Calculated properties

1. Tl3AsBr6 in P21/c: r2SCAN+rVV10 E<sub>f</sub> -0.74 eV atom⁻¹
2. YFeSi in P4/nmm: PBEsol with the coupling to phonons electronic heat capacity coefficient γ<sub>el</sub> 10.01 mJ/(mol K²)
3. WTeSe/bismuth oxybromide vdW heterojunction: HSE06 with r2SCAN's spin-orbit shift calculated band gap E<sub>g</sub> of BiOBr 3.083 eV, calculated band gap E<sub>g</sub> of WTeSe 1.493 eV
4. Bi<sub>2</sub>Sb<sub>2</sub>S<sub>3</sub> in R-3m: G0W0 from HSE06 with spin-orbit coupling E<sub>inv</sub> (G0W0, negative for inverted bands) -1.26 eV, G0W0 class margin 0.73 eV, lasting inversion energy from one-shot GW 0.00 eV
5. LaYIr2Zn in Pmmm, 1 + 1 superlattice: r²SCAN N(E) within ~0.4 eV of E<sub>F</sub> 0.551 states/eV per atom
6. SrSbS<sub>2</sub>F in P-1, V<sub>S</sub> center, 2i site, fractional coordinates 0.22, 0.96, 0.19, growth regime where this defect forms most readily: r2SCAN+rVV10 with HSE06 band edges (remark: further charges may be stable) energy of formation for net charge +2 with the electron chemical potential at the VBM -1.25 eV, energy of formation for net charge +1 with the electron chemical potential at the VBM 0.06 eV, energy of formation for net charge 0 with the electron chemical potential at the VBM 1.46 eV
7. PtCuAg<sub>2</sub>O<sub>4</sub> in P2/m: r²SCAN Néel temperature T<sub>N</sub> 107 K, mean-field estimate of the ordering temperature 269 K, Θ<sub>CW</sub> -222 K, total magnon bandwidth W<sub>mag</sub> 197 meV, speed of the fastest magnons 94 km s⁻¹, smallest spin wave velocity 2.9 km s⁻¹
8. strontium magnesium pyrophosphate in P2<sub>1</sub>/c: HSE06 calculated min. direct gap 7.39 eV
9. Tc<sub>4</sub>N in C2/m: r²SCAN calculated bandgap 0.00 eV
10. RhIrV<sub>2</sub> in Cmmm, superlattice with a 1 + 1 repeat: HSE06 N(E) within ~0.4 eV of E<sub>F</sub> 0.238 states/eV per atom, G<sub>Hill</sub> 137.1 GPa, Hill-averaged Young's modulus 354.4 GPa, isotropic Poisson ratio (VRH) 0.292, polycrystalline longitudinal sound velocity 6.144 km s⁻¹, transverse sound velocity v<sub>t</sub> of the polycrystalline aggregate 3.330 km s⁻¹
11. MgCo2P2 in I4/mmm: r²SCAN logarithmic volume derivative of the magnetic moment 2.40, bulk modulus 153 GPa
12. GaNaS<sub>2</sub> in I-42d: PBEsol elastic constant C<sub>13</sub> 31.69 GPa, elastic constant C<sub>33</sub> 30.16 GPa, elastic constant C<sub>44</sub> 22.14 GPa, isotropic Poisson ratio (VRH) 0.359, polycrystalline longitudinal sound velocity 4.184 km s⁻¹, transverse sound velocity v<sub>t</sub> of the polycrystalline aggregate 1.960 km s⁻¹
13. InAuLu in P-62m: r²SCAN G-modulus 46 GPa, Young modulus 119 GPa
14. AgYSr<sub>2</sub>Se<sub>4</sub> in P2/m: r2SCAN+rVV10 RMS atomic displacement (Y, a axis, 298 K) 0.093 Å, Y rms displacement from equilibrium along b, ⟨u_b²⟩^(1/2), at 298 K 0.090 Å, rms displacement of Y along c at 298 K 0.107 Å, RMS atomic displacement (Se, a axis, 298 K) 0.099 Å, Se rms displacement from equilibrium along b, ⟨u_b²⟩^(1/2), at 298 K 0.102 Å, rms displacement of Se along c at 298 K 0.099 Å
15. La5Y3As8 in R-3m: r2SCAN+rVV10 imaginary part of the interband dielectric function at 3 eV 9.2, imaginary part of the interband dielectric function at 5 eV 8.6
16. AlFeSm<sub>3</sub>S<sub>7</sub> in P6<sub>3</sub>, at T = 300 K: r²SCAN κ<sub>lat</sub> 0.67 W/m·K, κ<sub>lat</sub> without phonon-isotope scattering 0.67 W/m·K, lattice contribution to the thermal conductivity with 100 nm grains 0.59 W/m·K, lattice thermal diffusivity α<sub>L</sub> 0.38 mm²/s, C<sub>V</sub> 1.76 MJ/(m³ K), heat-capacity-weighted relative anharmonic linewidth (% of phonon frequency) 7.2
17. Ba2PtSbN in P4/mmm: r2SCAN+rVV10 partial DOS of Ba 5d states at E<sub>F</sub> per eV and Ba atom 0.12, partial DOS of Pt 5d states at E<sub>F</sub> per eV and Pt atom 0.30, partial DOS of Sb 5s states at E<sub>F</sub> per eV and Sb atom 0.010, partial DOS of Sb 5p states at E<sub>F</sub> per eV and Sb atom 0.34, partial DOS of N 2p states at E<sub>F</sub> per eV and N atom 0.31
18. ZnRhCrTi in F-43m: r²SCAN calculated full band gap of the gapped spin channel 0.75 eV
19. Pd<sub>3</sub>Mn in I4/mmm: r²SCAN ⟨q<sub>Bader</sub>⟩(Mn) 0.97 e, ⟨q<sub>Bader</sub>⟩(Pd) -0.32 e
20. α-aluminum oxide in R-3c, Fe<sub>Al</sub> center: r2SCAN with HSE06 band edges number of unpaired electrons in the +2 charge state 3, number of unpaired electrons in the +1 charge state 2, number of unpaired electrons in the 0 charge state 5, number of unpaired electrons in the -1 charge state 4, number of unpaired electrons in the -2 charge state 3
21. AlBaGe in P-6m2: r²SCAN rms atomic displacement of barium per Cartesian direction at 0 K 0.040 Å, rms atomic displacement of aluminum per Cartesian direction at 0 K 0.069 Å, rms atomic displacement of germanium per Cartesian direction at 0 K 0.049 Å
22. Ag<sub>2</sub>MnFe<sub>2</sub>P<sub>3</sub>O<sub>12</sub> in C2/c: r2SCAN+U magnetization M 0.00 μB/atom
23. SnCdBaO<sub>4</sub> in Pmc2<sub>1</sub>: PBEsol volume per atom 15.2 Å3/atom
24. RbGeSbI6 in P312: SevenNet-0 (machine-learned potential) lowest ω<sub>opt</sub>(Γ) (< 0 if imaginary) 20.17 1/cm